DFT results

According to DFT-PBEsol, Li2Cu (P4/mmm) has a lowest optical phonon at the zone centre (negative if imaginary) of 62.35 cm⁻¹.